Computed values

rutile VO2 (space group P42/mnm) | PBEsol+DMFT | linear specific heat coefficient γ: 21.453 mJ/(mol K²)
tetragonal V₅MnFe₄ (space group P4/mmm, tetragonal) | PBEsol+DMFT | linear specific heat coefficient γ: 94.85 mJ/(mol K²)
cubic Ta₇Fe (space group Im3̄m, cubic) | PBEsol+DMFT | linear specific heat coefficient γ: 28.928 mJ/(mol K²)
cubic HfZrNiCo (space group F4̄3m, cubic), on the lattice of HfZrRuCo | PBEsol+DMFT | linear specific heat coefficient γ: 13.400 mJ/(mol K²)
hexagonal Ni₃O (space group P6₃22, hexagonal), on the lattice of Ni3N | PBEsol+DMFT | linear specific heat coefficient γ: 36.628 mJ/(mol K²)
L12 ZrRh3 (space group Pm-3m) | PBEsol+DMFT | linear specific heat coefficient γ: 8.948 mJ/(mol K²)
cubic SmPd₃B (space group Pm3̄m, cubic) | PBEsol+DMFT | linear specific heat coefficient γ: 7.095 mJ/(mol K²)
TiNiSb (space group F-43m) | PBEsol+DMFT | linear specific heat coefficient γ: 8.835 mJ/(mol K²)
tetragonal TiV₂N (space group P4/nmm, tetragonal) | PBEsol+DMFT | linear specific heat coefficient γ: 8.752 mJ/(mol K²)
rhombohedral NbSnPtSe₆ (space group R3, rhombohedral) | PBEsol+DMFT | linear specific heat coefficient γ: 9.234 mJ/(mol K²)
tetragonal CoNiAl₂ (space group P4/mmm, tetragonal) | PBEsol+DMFT | linear specific heat coefficient γ: 5.800 mJ/(mol K²)
LaFe2Zn2C (space group P4/mmm) | PBEsol+DMFT | linear specific heat coefficient γ: 21.954 mJ/(mol K²)
orthorhombic Co₇Pt (space group Immm, orthorhombic) | PBEsol+DMFT | linear specific heat coefficient γ: 144.96 mJ/(mol K²)
TaRh (space group P4/mmm) | PBEsol+DMFT | linear specific heat coefficient γ: 3.430 mJ/(mol K²)
cubic WRhCoCu (space group F4̄3m, cubic) | PBEsol+DMFT | linear specific heat coefficient γ: 13.772 mJ/(mol K²)
cubic V₄SnTe₈ (space group F4̄3m, cubic) | PBEsol+DMFT | linear specific heat coefficient γ: 147.9 mJ/(mol K²)
monoclinic VTiNbS₆ (space group Cm, monoclinic), -1.5% uniaxial strain along [010] | PBEsol+DMFT | linear specific heat coefficient γ: 23.031 mJ/(mol K²)
monoclinic Ag₄Au₅Pd (space group P2/m, monoclinic) | PBEsol+DMFT | linear specific heat coefficient γ: 7.40 mJ/(mol K²)
Nb2Co3Al3 (space group P4mm) | PBEsol+DMFT | linear specific heat coefficient γ: 19.704 mJ/(mol K²)
hcp Ti | PBEsol+DMFT | linear specific heat coefficient γ: 2.699 mJ/(mol K²) [expt.: Sommerfeld coefficient 3.3 mJ/(mol K²) (α, A3)]
tetragonal AuCu₂GaS₄ (space group I4̄2m, tetragonal), +1% biaxial strain in the (001) plane | PBEsol+DMFT | linear specific heat coefficient γ: 15.648 mJ/(mol K²)
tetragonal Hf₃FeRh₂ (space group P4/mmm, tetragonal) | PBEsol+DMFT | linear specific heat coefficient γ: 21.408 mJ/(mol K²)
tetragonal V₂Ir₃Zn (space group P4/mmm, tetragonal), at 3 GPa | PBEsol+DMFT | linear specific heat coefficient γ: 16.110 mJ/(mol K²)
Mo2CrRuN4 (space group P-3m1), (10-10) surface, 4.9 Å film | PBEsol+DMFT | linear specific heat coefficient γ: 16.400 mJ/(mol K²)
V2H (space group I41/amd) | PBEsol+DMFT | linear specific heat coefficient γ: 6.417 mJ/(mol K²) [expt.: VH0.5 (alloy): Sommerfeld coefficient 4.54 mJ/(mol K²)]
D022 NbAl₃, (100) surface, 3.8 Å film | PBEsol+DMFT | linear specific heat coefficient γ: 11.816 mJ/(mol K²)
monoclinic MnCo₄Ni₂ (space group Cm, monoclinic) | PBEsol+DMFT | linear specific heat coefficient γ: 81.97 mJ/(mol K²)
Rh3Ge2 (space group P-3m1) | PBEsol+DMFT | linear specific heat coefficient γ: 3.615 mJ/(mol K²)
rhombohedral AgCuBr₆ (space group R3̄, rhombohedral) | PBEsol+DMFT | linear specific heat coefficient γ: 4.952 mJ/(mol K²)
Ti3TaIn2 (space group P-3m1), (10-10) surface, 12.1 Å film | PBEsol+DMFT | linear specific heat coefficient γ: 18.492 mJ/(mol K²)
tetragonal SrCoSi₆ (space group P4/mmm, tetragonal) | PBEsol+DMFT | linear specific heat coefficient γ: 6.712 mJ/(mol K²)
tetragonal La₂Ni₃P₄ (space group P4̄m2, tetragonal) | PBEsol+DMFT | linear specific heat coefficient γ: 9.180 mJ/(mol K²)